Computed values

Calculations on Sr2Mn2AgAs3 (space group P3m1) with r2SCAN yield a conventional cell volume (Z = 1) of 193.4 Å³.

Calculations on Ti2MnRh2AuGa2 (space group P-4m2) with HSE12+SOC yield a cell volume V (8 atoms) of 112.4 Å³ and a volume per atom of 14.06 Å³.

With r2SCAN, we obtain for BaPAs (space group P21/m) a unit cell volume (6 atoms) of 166.5 Å³ and a volume per atom of 27.75 Å³.

Calculations on cubic Ag24(NO4)(AsO4)7 (space group No. 197) with HSE06 yield a volume of the conventional unit cell of 1862 Å³ and a number of formula units Z of 2.

With r2SCAN, we obtain for SnGePb4 (space group Cm) a volume of the conventional unit cell of 448.0 Å³ and a number of atoms in the cell of 12.

Calculations on orthorhombic Li2InAsS4 (space group No. 74) with r2SCAN yield a unit cell volume of 585.0 Å³ and a number of atoms in the cell of 32.

With PET-OMAD-S+D3(BJ) (machine-learned potential), we obtain for C16H24Cl2N2O4 (space group P-1) a volume of the conventional unit cell of 398.5 Å³ and a number of atoms in the cell of 48.

Calculations on TlSe-type InGaSe2 (space group I4/mcm) with r2SCAN yield a volume of the unit cell of 412.8 Å³, a number of formula units Z of 4 and a volume per atom of 25.80 Å³.

With BEEF-vdW, we obtain for rock-salt TiN (space group Fm-3m) a conventional cell volume (Z = 4) of 77.08 Å³.

With r2SCAN+rVV10, we obtain for orthorhombic molybdenum ditelluride (space group No. 31) a volume of the conventional unit cell of 312.6 Å³ and a number of formula units Z of 4.

With r2SCAN, we obtain for RbK(IO3)2 (space group R3m) a unit cell volume (hexagonal axes) of 549.0 Å³ and a number of formula units Z of 3.

Calculations on orthorhombic ordered PtSi0.5Ge0.5 (space group No. 26) with PET-OMAD-S (machine-learned potential) yield a cell volume V (8 atoms) of 124.1 Å³ and a volume per atom of 15.52 Å³.

Calculations on NbCo2Al3 (space group P4/mmm) with r2SCAN yield a conventional cell volume of 78.05 Å³ and a number of formula units Z of 1.

Calculations on orthorhombic ScHS2 (space group No. 36) with vdW-DF3-opt2 yield a unit cell volume (Z = 4) of 308.8 Å³ and a volume per atom of 19.30 Å³.

With rev-vdW-DF2, we obtain for YClAt2 (space group R3m) a cell volume (hexagonal axes, 12 atoms) of 429.9 Å³ and a volume per atom of 35.83 Å³.

Calculations on orthorhombic ordered W0.5Mo0.5 (space group No. 25) with PBEsol yield a volume of the conventional unit cell (8 atoms) of 124.1 Å³ and a volume per atom of 15.51 Å³.

With EAM (force field), we obtain for Fe4CoPd2Ni (space group P4mm) (remark: doubtful: it relaxed to a cell whose proportions differ from the given one's by over 8%) a unit cell volume of 98.93 Å³ and a number of atoms in the cell of 8.

Calculations on monoclinic Li3Ba2NbN4 (space group No. 15) with PET-MAD-S 1.6 (machine-learned potential) yield a volume of the conventional unit cell (Z = 4) of 608.4 Å³ and a volume per atom of 15.21 Å³.

Calculations on orthorhombic La5Rh2Pt2 (space group No. 64) with r2SCAN yield a unit cell volume of 931.7 Å³ and a number of atoms in the cell of 36.

Calculations on orthorhombic CsHf5Nb3Zn2Bi4 (space group No. 25) with r2SCAN+rVV10 yield a unit cell volume of 389.8 Å³ and a number of atoms in the cell of 15.

With r2SCAN50, we obtain for orthorhombic CsYZnSe3 (space group No. 63) a unit cell volume (24 atoms) of 727.3 Å³.

With r2SCAN+rVV10, we obtain for SbSiTe3 (space group R-3) a cell volume V (hexagonal axes, Z = 6) of 972.6 Å³ and a volume per atom of 32.42 Å³.

Calculations on tetragonal CaLaAlO4 (space group No. 107) with HSEsol yield a unit cell volume (14 atoms) of 164.5 Å³.

Calculations on tetragonal Sr5Ge2Bi (space group No. 140) with PBEsol yield a unit cell volume of 1063 Å³, a number of formula units Z of 4 and a volume per atom of 33.21 Å³.

With SCAN+rVV10, we obtain for rhombohedral ScAl3Te6 (space group No. 146) a volume of the conventional unit cell (hexagonal axes, Z = 3) of 828.1 Å³.

With PET-OMat-S (machine-learned potential), we obtain for ZrTiAu8 (space group P4/m) a conventional cell volume of 178.1 Å³ and a number of atoms in the cell of 10.

Calculations on rhombohedral Sr4IrS6 (space group No. 167) with PBEsol yield a unit cell volume (hexagonal axes) of 1520 Å³, a number of formula units Z of 6 and a volume per atom of 23.03 Å³.

Calculations on C10H6N4O4 (space group Fmmm) with HSE06+D3(BJ) yield a unit cell volume of 932.1 Å³, a number of atoms in the cell of 96 and a volume per atom of 9.709 Å³.

Calculations on hexagonal KBC (space group No. 187) with r2SCAN yield a volume of the conventional unit cell (3 atoms) of 34.42 Å³.

With r2SCAN, we obtain for monoclinic Ti4Ru3Cu (space group No. 12) a cell volume (32 atoms) of 461.9 Å³ and a volume per atom of 14.43 Å³.

With PBE, we obtain for rock salt zinc telluride (remark: doubtful) a volume of the conventional unit cell (8 atoms) of 191.2 Å³ and a volume per atom of 23.90 Å³.

Calculations on LaYScAlO6 (space group I-4) with PBEsol yield a cell volume V of 229.1 Å³ and a number of atoms in the cell of 20.